FeAu2Ag6 (C2/m, #12) by MACE-MPA-0 (machine-learned potential) => volume per atom 17 Å³/atom
HfPd2Au4 (C2/m, #12) by r²SCAN => EFG Vzz (Hf) 6.52 ×10²¹ V/m², magnitude of the Hf quadrupole coupling constant 532 MHz, maximum hafnium nuclear quadrupole resonance (NQR) frequency 113 MHz, EFG Vzz (Pd) -6.50 ×10²¹ V/m², asymmetry parameter of the electric field gradient at Pd 0.67
MgNiSnO4(110) surface (Imma, #74), terminated by a half-occupied layer of Mg over NiSnO4 by r2SCAN+U => sphere-integrated magnetic moment of the topmost nickel atoms 1.65 μ_B
Ac3AsS5Cl2 (Cc, #9) by r2SCAN+rVV10 => E above hull 0.0 meV/atom, energy of cohesion 5.12 eV atom⁻¹, ρ 5.50 g/cm3, formation energy per atom including spin-orbit coupling -2.157 eV atom⁻¹